Simulation summary

r²SCAN predicts that Y3Pt7Ag2 (space group R-3m) has an Y 4d PDOS per atom integrated over occupied states of 2.0, a centre of gravity of the occupied Y 4d states with respect to the Fermi energy of -3.07 eV, a Pt 5d PDOS per atom integrated over occupied states of 9.0, a centre of gravity of the occupied Pt 5d states with respect to the Fermi energy of -3.41 eV, an Ag 4d PDOS per atom integrated over occupied states of 9.8 and a centre of gravity of the occupied Ag 4d states with respect to the Fermi energy of -5.11 eV. r²SCAN+rVV10 gives tetragonal PbBa₃Br₄F₄ (space group P4mm) a Ba 5p PDOS per atom integrated over occupied states of 6.0, a Ba 5p-band center vs. VBM (occupied states) of -10.32 eV, a Pb 6s PDOS per atom integrated over occupied states of 1.9, a Pb 6s-band center vs. VBM (occupied states) of -5.61 eV, a Pb 6p PDOS per atom integrated over occupied states of 0.9 and a Pb 6p-band center vs. VBM (occupied states) of -2.61 eV. r²SCAN predicts that cubic CuRhV₆ (space group Pm3̄) has a V 3d PDOS per atom integrated over occupied states of 4.0, a centre of gravity of the occupied V 3d states with respect to the Fermi energy of -1.76 eV, a Rh 4d PDOS per atom integrated over occupied states of 8.2, a centre of gravity of the occupied Rh 4d states with respect to the Fermi energy of -3.87 eV, a Cu 3d PDOS per atom integrated over occupied states of 9.6 and a centre of gravity of the occupied Cu 3d states with respect to the Fermi energy of -3.82 eV. r²SCAN gives PaSiO4F (space group C2/m) a Pa 6d PDOS per atom integrated over occupied states of 1.5, a Pa 6d-band center vs. VBM (occupied states) of -3.66 eV, a Pa 5f PDOS per atom integrated over occupied states of 1.4, a Pa 5f-band center vs. VBM (occupied states) of -2.38 eV, a Si 3p PDOS per atom integrated over occupied states of 0.8 and a Si 3p-band center vs. VBM (occupied states) of -3.89 eV. r²SCAN predicts that monoclinic Sn₃CoY₂ (space group Cm) has an Y 4d PDOS per atom integrated over occupied states of 2.2, a centre of gravity of the occupied Y 4d states with respect to the Fermi energy of -2.11 eV, a Co 3d PDOS per atom integrated over occupied states of 8.0, a centre of gravity of the occupied Co 3d states with respect to the Fermi energy of -1.67 eV, a Sn 5s PDOS per atom integrated over occupied states of 1.4 and a centre of gravity of the occupied Sn 5s states with respect to the Fermi energy of -7.65 eV. r²SCAN predicts that ScFe4As12 (space group Im-3) has an As 4p PDOS per atom integrated over occupied states of 3.4 and a centre of gravity of the occupied As 4p states with respect to the Fermi energy of -3.52 eV. r²SCAN gives monoclinic VMnS₃ (space group P2₁/m) a Mn 3d PDOS per atom integrated over occupied states of 5.3, a centre of gravity of the occupied Mn 3d states with respect to the Fermi energy of -3.46 eV, a V 3d PDOS per atom integrated over occupied states of 3.7, a centre of gravity of the occupied V 3d states with respect to the Fermi energy of -2.20 eV, a S 3p PDOS per atom integrated over occupied states of 4.7 and a centre of gravity of the occupied S 3p states with respect to the Fermi energy of -3.60 eV. r²SCAN gives Sc2Mg2Ag2AuIn (space group P-4m2) an In 5s PDOS per atom integrated over occupied states of 1.4, a centre of gravity of the occupied In 5s states with respect to the Fermi energy of -5.94 eV, an In 5p PDOS per atom integrated over occupied states of 3.2 and a centre of gravity of the occupied In 5p states with respect to the Fermi energy of -2.42 eV. r²SCAN predicts that hexagonal PdRhMg₄Si₂ (space group P6̄m2) has a Rh 4d PDOS per atom integrated over occupied states of 8.7, a centre of gravity of the occupied Rh 4d states with respect to the Fermi energy of -3.09 eV, a Pd 4d PDOS per atom integrated over occupied states of 9.4, a centre of gravity of the occupied Pd 4d states with respect to the Fermi energy of -4.45 eV, a Si 3p PDOS per atom integrated over occupied states of 3.6 and a centre of gravity of the occupied Si 3p states with respect to the Fermi energy of -3.47 eV. r²SCAN+rVV10 predicts that C8H16N4O2 (space group P21/c) has a C 2p PDOS per atom integrated over occupied states of 2.7, a C 2p-band center vs. VBM (occupied states) of -5.90 eV, a H 1s PDOS per atom integrated over occupied states of 0.7, a H 1s-band center vs. VBM (occupied states) of -5.82 eV, an O 2p PDOS per atom integrated over occupied states of 4.4 and an O 2p-band center vs. VBM (occupied states) of -4.12 eV. r²SCAN+rVV10 gives tetragonal AuLa₃N (space group P4/mbm) a La 5d PDOS per atom integrated over occupied states of 2.0, a centre of gravity of the occupied La 5d states with respect to the Fermi energy of -1.87 eV, a La 4f PDOS per atom integrated over occupied states of 0.2, a centre of gravity of the occupied La 4f states with respect to the Fermi energy of -2.18 eV, an Au 5d PDOS per atom integrated over occupied states of 9.5 and a centre of gravity of the occupied Au 5d states with respect to the Fermi energy of -4.65 eV. r²SCAN+rVV10 predicts that orthorhombic AlTl₃Cl₆ (space group Cmc2₁) has a Tl 6s PDOS per atom integrated over occupied states of 1.9, a Tl 6s-band center vs. VBM (occupied states) of -2.87 eV, a Tl 6p PDOS per atom integrated over occupied states of 0.7, an Al 3p PDOS per atom integrated over occupied states of 1.5, a Cl 3p PDOS per atom integrated over occupied states of 5.4 and a Cl 3p-band center vs. VBM (occupied states) of -2.22 eV.